DFT results

Crystal	Space group	Method	Result
BaRh<sub>2</sub>Sb<sub>2</sub>	I4/mmm	PET-OMat-S (machine-learned potential)	cell volume V 254.7 Å³; number of atoms in the cell 10; volume per atom 25.47 Å³
IrRhIn<sub>2</sub>	P4/mmm	r²SCAN	conventional cell volume (Z = 1) 66.42 Å³; volume per atom 16.61 Å³
BaAgCr<sub>2</sub>O<sub>8</sub>	P-1	r²SCAN	cell volume (Z = 2) 339.8 Å³; volume per atom 14.16 Å³
Y<sub>4</sub>BSe<sub>2</sub>S	Cmmm	LDA	cell volume V 338.4 Å³; number of formula units Z 2